When Sr$_2$TiPbO$_6$ (space group Fm$\bar{3}$m) is calculated with WC, the conventional cell volume (40 atoms) is 539.2 Å³.
When KNa$_8$Tl$_4$ (space group I4/mmm) is calculated with r²SCAN, the conventional cell volume is 838.2 Å³ and the number of atoms in the cell is 26.